DFT results

Q: What does vdW-DF2 give for Ba2LaLi3O7 [No. 47]?
A: The cell volume V is 194.3 Å³ and the number of atoms in the cell is 13.

Task: estimate the GGA-PBEsol result for HfZrAuAg [No. 99].
Answer: volume of the unit cell (4 atoms) 76.30 Å³

Q: What does BEEF-vdW give for Ni2PtCu4Al3 [No. 156]?
A: The cell volume (10 atoms) is 145.5 Å³.

Task: estimate the r²SCAN result for LiAuSb [P42/mmc].
Answer: conventional cell volume (6 atoms) 133.6 Å³

Task: estimate the HSE result for Au (gold).
Answer: cell volume 70.26 Å³ and number of atoms in the cell 4

Task: estimate the r2SCAN+rVV10 result for CuFeSe2 [P-4m2] (remark: not the ground state).
Answer: unit cell volume 83.16 Å³ and number of atoms in the cell 4

Q: What does r²SCAN give for Sr2IrCuIn4 [No. 38]?
A: The conventional cell volume (16 atoms) is 388.3 Å³.

Task: estimate the vdW-DF2 result for zinc-blende GaP [F-43m].
Answer: cell volume 181.3 Å³, number of formula units Z 4 and volume per atom 22.67 Å³

Q: What does r²SCAN give for Al9PbBi2Sb7Te [No. 160]?
A: The unit-cell volume (hexagonal axes, Z = 3) is 1835 Å³.

Task: estimate the r²SCAN result for VFe9Co2Si4 [R-3m].
Answer: volume of the conventional unit cell (hexagonal axes, Z = 3) 525.6 Å³

Q: What does GGA-PBE give for CsCl-type tin antimonide [No. 221]?
A: The cell volume V is 54.39 Å³ and the number of formula units Z is 1.

Task: estimate the PET-MAD-S 1.6 (machine-learned potential) result for Sr4ZnCd [No. 129].
Answer: unit cell volume 468.9 Å³ and number of formula units Z 2

Q: What does r2SCAN+SOC give for AgCNS [No. 160]?
A: The unit cell volume (hexagonal axes, Z = 3) is 272.1 Å³.

Q: What does r2SCAN+D3(BJ) give for C2N2 (cyanogen) [No. 61]?
A: The unit cell volume (Z = 4) is 254.5 Å³ and the volume per atom is 15.91 Å³.

Task: estimate the r²SCAN result for Sc2HfFe [No. 62].
Answer: cell volume V (16 atoms) 323.2 Å³

Q: What does PW91 give for SrGaGeH [No. 156]?
A: The cell volume V is 79.08 Å³, the number of atoms in the cell is 4 and the volume per atom is 19.77 Å³.